{"formula": "Zn₂Mn₃O₅", "sg": "Cm, no. 8", "xc": "PET-OMat, quasi-harmonic to first order, at constant pressure, on a structure that the potential relaxed and DFT didn't", "constant-pressure heat capacity at room temperature from a machine-learning potential [J/(mol K)]": 210}